Computed values

Experimentally, unstrained MgAg (Pm-3m) has a band gap of 0 eV (metallic, no gap). With PBE, we obtain for B2 MgAg (Pm-3m) (+0.8% biaxial strain in the (110) plane) a computed band gap of 0.00 eV.
With HSE06, we obtain for a two-dimensional structure of tin indium telluride SnIn₂Te₄ (at the lattice parameters of SnSc₂Te₄) a computed band gap of 0.00 eV.